At the r²SCAN level, Pd3AgZn12 (P4/mmm) shows a Pd 4d projected DOS at the Fermi level (states/eV per Pd atom) of 0.16, an Ag 4d projected DOS at the Fermi level (states/eV per Ag atom) of 0.034 and a Zn 3d projected DOS at the Fermi level (states/eV per Zn atom) of 0.006.
According to r²SCAN, PtNi$_2$Co$_5$ (Pmmn) has a Co 3d projected DOS at the Fermi level (states/eV per Co atom) of 0.59, a Ni 3d projected DOS at the Fermi level (states/eV per Ni atom) of 0.54 and a Pt 5d projected DOS at the Fermi level (states/eV per Pt atom) of 0.39.